r2SCAN gives SrSnN (P4/nmm) a phonon-limited basal-plane resistivity at 300 K of 11.84 uOhm cm, a c-axis ρe-ph at 300 K of 222.4 uOhm cm, an e-ph coupling constant of 0.419 and a 300 K electron mean free path of 13.85 nm.
PBEsol gives Hf₂CB (P4/nmm) a phonon-limited basal-plane resistivity at 300 K of 8.482 uOhm cm, a c-axis ρe-ph at 300 K of 15.79 uOhm cm, an e-ph coupling constant of 0.285 and a 300 K electron mean free path of 12.47 nm.
PBEsol predicts that Ti2Nb3 (R-3m) (remark: doubtful) has a phonon-limited basal-plane resistivity at 300 K of 54.53 uOhm cm, a c-axis ρe-ph at 300 K of 65.26 uOhm cm, an e-ph coupling constant of 1.334 and a 300 K electron mean free path of 1.401 nm.
r2SCAN gives RbCu₄S₃ (P4/mmm) (remark: doubtful) a phonon-limited basal-plane resistivity at 300 K of 60.22 uOhm cm, a c-axis ρe-ph at 300 K of 505.2 uOhm cm, an e-ph coupling constant of 0.289 and a 300 K electron mean free path of 3.613 nm.